DFT results

When KScO2 in R-3m is calculated with LDA, the unit cell volume (hexagonal axes, Z = 3) is 154.7 Å³.